Simulation summary

## Li₂ZrSn₃S₆ (C2/m)
r²SCAN results
electron effective mass along [101]: 0.55 m0
electron mass parallel to the b-axis: 1.1 m0
electron effective mass along [10−1]: 1.1 m0

## Tl3Ce3PaS8 (R-3m)
r2SCAN+rVV10 results
effective mass of electrons in the (001) plane: 9.0 m0
effective electron mass in the c direction: 36 m0

## ZrCuSiAs-type LaZnAsO (P4/nmm)
r²SCAN results
effective mass of electrons in the (001) plane: 0.18 m0
effective electron mass in the c direction: 1.2 m0

## KBeGaBr4 (P21/m)
r2SCAN+rVV10 results
electron mass parallel to the b-axis: 0.67 m0
electron effective mass m_e* at 4° from a: 1.6 m0
electron m* at 4° relative to the a–b plane normal: 9.7 m0

## C₆H₁₃NO₃ (P-1)
r2SCAN+rVV10 results
effective mass of electrons at an angle of 2° to the crystallographic b axis: 1.4 m0
effective electron mass at 8° to the a* axis: 22 m0

## Ca₆Te₅ (C2/m)
r2SCAN+rVV10 results
electron effective mass along a direction 9° from [10−1]: 0.52 m0
electron effective mass along a direction 9° from [101]: 0.55 m0
electron mass parallel to the b-axis: 0.65 m0

## Rb2SrSn2S4 (C2/m)
r2SCAN+rVV10 results
electron mass parallel to the b-axis: 0.19 m0
electron m* at 2° relative to the a–b plane normal: 0.69 m0
electron effective mass m_e* at 2° from a: 3.0 m0

## Sc₄SeS₅ (C2/m)
r²SCAN results
electron mass parallel to the b-axis: 0.29 m0
effective electron mass in the c direction: 0.31 m0